| crystal | space group | case | functional | remark | result |
|---|---|---|---|---|---|
| RbBiGeS4 | P21/c, #14 | - | r2SCAN+rVV10 | - | calculated min. direct gap (incl. SOC) 1.85 eV |
| Ca2BiIrO6 | R-3, #148 | - | DFT-r2SCAN | - | elastic constant C15 -9.3 GPa |
| NbP (niobium monophosphide) | I41md, #109 | Ca in dilute solid solution | DFT-r2SCAN | it replaces Nb | heat of solution ΔH_sol at the solubility limit 2.97 eV; volume change 11.1 Å³ per solute atom |
| Zn3BeO4 | I-42m, #121 | - | DFT-r2SCAN | - | elastic constant C11 217 GPa; elastic constant C12 143 GPa; elastic constant C13 143 GPa; elastic constant C33 206 GPa; elastic constant C44 88.6 GPa; elastic constant C66 89.6 GPa |
| Na2Mg3SnAs4 | Cm, #8 | - | r2SCAN+rVV10 | - | calculated band gap Eg 0.08 eV |
| Ba2CuPdGe6 | Amm2, #38 | - | DFT-PBEsol | - | compression modulus 74 GPa |
| hP12-tungsten diboride | - | - | revPBE+D3 | - | aggregate shear modulus 245 GPa; isotropic modulus of elasticity E 594 GPa; ν (polycrystalline) 0.212; C11 636 GPa; C12 154 GPa; C13 201 GPa |
| K2AlF5·H2O | Cmcm, #63 | - | DFT-r2SCAN | - | averaged K self-IFC 42 N/m; averaged Al self-IFC 402 N/m; averaged O self-IFC 561 N/m; averaged H self-IFC 281 N/m; averaged F self-IFC 131 N/m |
| CdZnTe2 | P-4m2, #115 | - | r2SCAN with spin–orbit coupling | - | Seebeck coefficient along a at zero doping and T = 600 K -666 uV/K; Seebeck coefficient along a at zero doping and T = 900 K -436 uV/K; Seebeck coefficient along c at zero doping and T = 600 K -661 uV/K; Seebeck coefficient along c at zero doping and T = 900 K -419 uV/K |
| SrMo2O4(AsO4)2 | P21/c, #14 | - | DFT-r2SCAN | - | V/N 14.0 Å^3/atom |
| RbGdBeSe3 | Cmcm, #63 | - | r2SCAN+rVV10 | - | V/N 27.5 Å^3/atom |
| Pt3PdNi4 | Pmm2, #25 | - | EAM (force field) | - | modulus of rigidity (Hill average) 54.78 GPa; isotropic Young's modulus in the Voigt–Reuss–Hill (VRH) scheme 151.0 GPa; Poisson's ratio (Voigt–Reuss–Hill average) 0.379; longitudinal wave speed cL in a polycrystal 4.314 km/s; polycrystalline transverse sound velocity 1.907 km/s; ΘD (elastic) 274.2 K |
| Sr8Y3Cu8CrNb4O32 | P1, #1 | - | r2SCAN+U | the magnetic order is undecided | net magnetic moment μ 0.05 Bohr magnetons per atom |
| K2TlCeCl6 | P21/c | - | r2SCAN+U | - | energy separation to the next valence band of the same spin 0.00 eV; ΔE to VB top of opposite spin 1.49 eV |
| Ba2I3Br | C2/m | - | r2SCAN+rVV10 | - | root mean square displacement (RMSD) of Br along the crystallographic a axis at 298 K 0.151 Å; rms displacement of Br along the b axis at 298 K 0.157 Å; rms vibrational amplitude of bromine in the c direction at 298 K 0.164 Å |
| RbTl2TiBr6 | P-1, #2 | - | r2SCAN+U+rVV10 | - | rubidium 4p occupation number per atom 6.0; centre of gravity of the occupied Rb 4p states with respect to the top of the valence band -10.36 eV; thallium 6s occupation number per atom 2.0; centre of gravity of the occupied Tl 6s states with respect to the top of the valence band -4.27 eV; thallium 6p occupation number per atom 0.8; titanium 3d occupation number per atom 2.4 |